Calculated properties

formula & symmetry & case & theory & remark & result \\
\hline
LiNbO3-type LiTaO3 & - & tantalum on the lithium site & r2SCAN with HSE06 band edges & further charges may be stable & number of unpaired electrons per defect of charge +4 0.00; number of unpaired electrons per defect of charge +3 1; number of unpaired electrons per defect of charge +2 0.00 \\
Sr4PtO6 & R-3c & - & r2SCAN meta-GGA & - & V_zz at the O nucleus 12.7 ×10²¹ V/m²; oxygen electric field gradient (EFG) asymmetry parameter 0.16; modulus of the oxygen nuclear quadrupole coupling e²Qq/h 7.84 MHz; position of the highest-frequency peak in the oxygen NQR spectrum 2.34 MHz \\